Simulation summary

Compound	Space group	Case	Functional	Remark	Result
TiNb7	I4/mmm	(100) slab, 11.5 Å thick layer	GGA-PBEsol	-	work function Φ 4.62 eV
cadmium telluride	-	chlorine replacing tellurium adjacent to a vacancy on the tellurium sublattice	HSE	the host may rearrange around Cl_Te–v_Te(+1)	metastable double donor level (+2/+1) above Ev 0.28 eV; metastable double donor level (+2/+1) below Ec 1.23 eV
crystalline Ti3WC4/amorphous Al2O3 gate stack, with 4.5 interfacial O atoms per nm²	-	-	r²SCAN	a learned potential made the glass	work function of the metal surface exposed by separating the interface 4.850 eV
VMnGa	P63/mmc	-	r²SCAN	-	DOS at EF 0.57 per eV per atom
Hf2Zr3C2N3	R3m	B substituting for C (next to 3 Hf and 3 Zr), 1 in 8	r²SCAN	doubtful	energy of substitution 1.30 eV
Ca2ScPt2	C2/c	-	r²SCAN	-	spectral width of the indefinite-permittivity range 0.00 eV; average imaginary part of the interband relative permittivity (800–2500 nm) 33
ZnBeTe2	P-4m2	temperature: 300	HSE	-	κL along the highest-κL direction (BTE, HSE06, 300 K) 21.60 W m-1 K-1; orientation-averaged phonon thermal conductivity at 300 K excluding phonon-isotope scattering (BTE with the HSE06 hybrid functional) 22.34 W m-1 K-1; four-phonon scattering fraction for heat-carrying phonons at 300 K (BTE, HSE06) 11.0 %; thermal-conductivity-weighted median phonon mean free path at 300 K from HSE06 BTE calculations 113.5 nm; κph(300 K) along a from HSE06 Boltzmann transport calculations 21.60 W m-1 K-1; lattice thermal conductivity along the b axis at 300 K from the Boltzmann transport equation with HSE06 21.60 W m-1 K-1
Zr2SnSSe5	Cm	-	r2SCAN+rVV10	-	theoretical lowest direct bandgap 0.557 eV
Zr2Pt2GaBi	I-42d	-	r2SCAN+D3(BJ)-ATM	-	direction-averaged hole mass mh (harmonic mean) 0.456 m₀
scandium oxysulfide	P-3m1	-	GGA-PBEsol	-	theoretical electronic band gap 1.93 eV
MnSnF6	R-3	-	HSE	-	magnitude of the largest Mn magnetic moment within atomic spheres 4.29 μB
LaRh2B2C	I4/mmm	-	r²SCAN	-	atomic volume 13.0 A^3/atom
Ir2S2BrCl	Pmm2	-	r2SCAN+rVV10	-	effective mass of holes in the b direction 0.067 m₀; hole effective mass along the a axis 1.3 m₀; c-axis hole mass mh,c 1.4 m₀
Co2HfSi2	I4/mmm	-	PBEsol+DMFT	-	largest long-lived d-shell local moment in the paramagnetic state 0.127 μB; largest instantaneous d-shell magnetic moment 1.348 μB; QP mass enhancement 1.233
CsErTe2	R-3m	-	r²SCAN	not the ground state; doubtful: the cell isn't fully relaxed	max. atomic spin moment ms 2.872 μB
K3OsNb2O6(BO3)2	Amm2	-	r²SCAN	-	atomic volume 12.9 A^3/atom